Calculated properties

| Crystal | Space group | Theory | Layer electron affinity [eV] | Layer thickness between outermost nuclei [Å] | Layer strain when freed [%] | Layer spacing in the crystal [Å] | Shortest contact between layers [Å] |
|---|---|---|---|---|---|---|---|
| PdPtSe₄ | C2/m | r2SCAN+rVV10 | 4.95 | 2.66 | -1.9 | 5.02 | 3.23 |